Computed values

According to HSE06 hybrid DFT, Ba<sub>2</sub>TiPoO<sub>6</sub> (R-3) has a total spin moment per formula unit of 0.00 μB.
At the DFT (PBEsol) level, Sc<sub>2</sub>H<sub>3</sub> (Pn-3m) shows a total spin moment per formula unit of 0.00 μB.
According to r2SCAN+U+rVV10, K<sub>3</sub>Na<sub>2</sub>Mn<sub>5</sub>O<sub>10</sub> (C2/m) has a total spin moment per formula unit of 0.00 μB.
At the WC level, Sr<sub>2</sub>CoB<sub>2</sub>O<sub>6</sub> (C2/m) (remark: other calculations of this phase find no net moment) shows a total spin moment per formula unit of 3.00 μB.
At the r2SCAN meta-GGA level, SrHg<sub>3</sub>Ge (P4/nmm) shows a total spin moment per formula unit of 0.00 μB.
At the r2SCAN meta-GGA level, manganese selenide (P-43n) shows a total spin moment per formula unit of 0.00 μB.
At the r2SCAN+rVV10 level, Rb6AlSb3 (P21/m) shows a total spin moment per formula unit of 0.00 μB.
According to r2SCAN meta-GGA, Ni<sub>4</sub>Zn<sub>2</sub>AlGe (Pmmm) has a total spin moment per formula unit of 0.00 μB.
According to HSE06 hybrid DFT, La<sub>3</sub>ThW<sub>6</sub>O<sub>24</sub> (P-1) (remark: the magnetic order is undecided) has a total spin moment per formula unit of 1.00 μB.
According to r2SCAN meta-GGA, Rb<sub>2</sub>KTiOF<sub>5</sub> (I4) has a total spin moment per formula unit of 0.00 μB.
At the r2SCAN+rVV10 level, CsLaAuSb (R3m) shows a total spin moment per formula unit of 0.00 μB.
At the r2SCAN meta-GGA level, Sc<sub>2</sub>Rh<sub>3</sub>In (P-3m1) shows a total spin moment per formula unit of 0.00 μB.
At the r2SCAN+U+rVV10 level, (NH<sub>4</sub>)<sub>2</sub>Mn<sub>3</sub>(P<sub>2</sub>O<sub>7</sub>)<sub>2</sub>·2H<sub>2</sub>O (P2<sub>1</sub>/c) shows a total spin moment per formula unit of 5.00 μB.
According to DFT (PBE), NaMnCrS<sub>4</sub> (Imma) has a total spin moment per formula unit of 6.00 μB.
At the r2SCAN meta-GGA level, CoFeO<sub>3</sub> (Pna2<sub>1</sub>) shows a total spin moment per formula unit of 0.00 μB.
At the r2SCAN meta-GGA level, PrPt<sub>3</sub> (Pm-3m) (remark: 4f moments left out) shows a total spin moment per formula unit of 0.00 μB.